DFT results

Sn₂Ni₂Y in C2/m, No. 12
functional: r²SCAN
free-carrier plasma frequency: 4.82 eV
root-mean-square Fermi velocity: 5.18 ×10⁵ m/s
ρ0λ product: 11.5 ×10⁻¹⁶ Ω m²
minimum plasma energy ħω_p: 4.64 eV
maximum Drude plasma frequency: 5.01 eV
product of resistivity and electron mean free path along the most favourable axis: 11.0 ×10⁻¹⁶ Ω m²

SrCu2GaSe4 in I-42m
functional: r²SCAN
free-carrier plasma frequency: 1.95 eV
root-mean-square Fermi velocity: 2.53 ×10⁵ m/s
ρ0λ product: 37.2 ×10⁻¹⁶ Ω m²
minimum plasma energy ħω_p: 1.49 eV
maximum Drude plasma frequency: 2.15 eV
product of resistivity and electron mean free path along the most favourable axis: 31.2 ×10⁻¹⁶ Ω m²

W₄V₂Nb₃ in P3̄m1, No. 164
functional: r²SCAN
free-carrier plasma frequency: 6.10 eV
root-mean-square Fermi velocity: 5.11 ×10⁵ m/s
ρ0λ product: 7.64 ×10⁻¹⁶ Ω m²
minimum plasma energy ħω_p: 5.69 eV
maximum Drude plasma frequency: 6.30 eV
product of resistivity and electron mean free path along the most favourable axis: 7.23 ×10⁻¹⁶ Ω m²

ytterbium dihydride in Fm3̄m, No. 225
functional: r²SCAN
free-carrier plasma frequency: 3.30 eV
root-mean-square Fermi velocity: 2.09 ×10⁵ m/s
ρ0λ product: 15.4 ×10⁻¹⁶ Ω m²

Ir₂Rh₃La₂B₄ in Fmmm, No. 69
functional: r²SCAN
free-carrier plasma frequency: 2.60 eV
root-mean-square Fermi velocity: 3.56 ×10⁵ m/s
ρ0λ product: 27.9 ×10⁻¹⁶ Ω m²
minimum plasma energy ħω_p: 1.82 eV
maximum Drude plasma frequency: 3.66 eV
product of resistivity and electron mean free path along the most favourable axis: 15.5 ×10⁻¹⁶ Ω m²

ZrFeC in P-62m
functional: r²SCAN
free-carrier plasma frequency: 2.37 eV
root-mean-square Fermi velocity: 2.69 ×10⁵ m/s
ρ0λ product: 26.4 ×10⁻¹⁶ Ω m²
minimum plasma energy ħω_p: 1.39 eV
maximum Drude plasma frequency: 3.60 eV
product of resistivity and electron mean free path along the most favourable axis: 12.6 ×10⁻¹⁶ Ω m²

MgSr₄Ba₃ in P4/mmm, No. 123
functional: r²SCAN
free-carrier plasma frequency: 2.15 eV
root-mean-square Fermi velocity: 3.43 ×10⁵ m/s
ρ0λ product: 45.3 ×10⁻¹⁶ Ω m²
minimum plasma energy ħω_p: 1.27 eV
maximum Drude plasma frequency: 2.47 eV
product of resistivity and electron mean free path along the most favourable axis: 34.6 ×10⁻¹⁶ Ω m²

IrRhCoTi in Pmmm, No. 47
functional: r²SCAN
free-carrier plasma frequency: 4.42 eV
root-mean-square Fermi velocity: 3.90 ×10⁵ m/s
ρ0λ product: 10.4 ×10⁻¹⁶ Ω m²
minimum plasma energy ħω_p: 2.98 eV
maximum Drude plasma frequency: 5.26 eV
product of resistivity and electron mean free path along the most favourable axis: 7.33 ×10⁻¹⁶ Ω m²

rock-salt tin monophosphide in Fm3̄m, No. 225
functional: r²SCAN
free-carrier plasma frequency: 8.88 eV
root-mean-square Fermi velocity: 14.7 ×10⁵ m/s
ρ0λ product: 9.17 ×10⁻¹⁶ Ω m²

NbCuSe₂ in P2₁/m, No. 11
functional: r²SCAN
free-carrier plasma frequency: 1.97 eV
root-mean-square Fermi velocity: 3.06 ×10⁵ m/s
ρ0λ product: 40.7 ×10⁻¹⁶ Ω m²
minimum plasma energy ħω_p: 1.44 eV
maximum Drude plasma frequency: 2.45 eV
product of resistivity and electron mean free path along the most favourable axis: 26.8 ×10⁻¹⁶ Ω m²

Zr3RhAl3Ge2 in P-62m
functional: r²SCAN
free-carrier plasma frequency: 2.65 eV
root-mean-square Fermi velocity: 2.86 ×10⁵ m/s
ρ0λ product: 24.9 ×10⁻¹⁶ Ω m²
minimum plasma energy ħω_p: 1.80 eV
maximum Drude plasma frequency: 2.98 eV
product of resistivity and electron mean free path along the most favourable axis: 20.3 ×10⁻¹⁶ Ω m²

Ir₂Zr₃Si₃ in Cmcm, No. 63
functional: r²SCAN
free-carrier plasma frequency: 3.24 eV
root-mean-square Fermi velocity: 3.36 ×10⁵ m/s
ρ0λ product: 17.3 ×10⁻¹⁶ Ω m²
minimum plasma energy ħω_p: 3.22 eV
maximum Drude plasma frequency: 3.26 eV
product of resistivity and electron mean free path along the most favourable axis: 16.1 ×10⁻¹⁶ Ω m²

FeMn₃W₂ in P6₃/mmc, No. 194
functional: r²SCAN
free-carrier plasma frequency: 1.66 eV
root-mean-square Fermi velocity: 1.55 ×10⁵ m/s
ρ0λ product: 29.8 ×10⁻¹⁶ Ω m²
minimum plasma energy ħω_p: 1.63 eV
maximum Drude plasma frequency: 1.72 eV
product of resistivity and electron mean free path along the most favourable axis: 28.1 ×10⁻¹⁶ Ω m²

Rh₂Ni in Immm, No. 71
functional: r²SCAN
free-carrier plasma frequency: 5.55 eV
root-mean-square Fermi velocity: 3.29 ×10⁵ m/s
ρ0λ product: 6.15 ×10⁻¹⁶ Ω m²
minimum plasma energy ħω_p: 4.69 eV
maximum Drude plasma frequency: 6.68 eV
product of resistivity and electron mean free path along the most favourable axis: 4.47 ×10⁻¹⁶ Ω m²

RhNb₂Ti₅ in Fmm2, No. 42
functional: r²SCAN
free-carrier plasma frequency: 4.47 eV
root-mean-square Fermi velocity: 3.08 ×10⁵ m/s
ρ0λ product: 8.72 ×10⁻¹⁶ Ω m²
minimum plasma energy ħω_p: 4.14 eV
maximum Drude plasma frequency: 4.63 eV
product of resistivity and electron mean free path along the most favourable axis: 7.81 ×10⁻¹⁶ Ω m²

GaCaSr₂O in P4/mmm, No. 123
functional: r²SCAN+rVV10
free-carrier plasma frequency: 2.52 eV
root-mean-square Fermi velocity: 4.39 ×10⁵ m/s
ρ0λ product: 37.4 ×10⁻¹⁶ Ω m²
minimum plasma energy ħω_p: 2.33 eV
maximum Drude plasma frequency: 2.87 eV
product of resistivity and electron mean free path along the most favourable axis: 28.9 ×10⁻¹⁶ Ω m²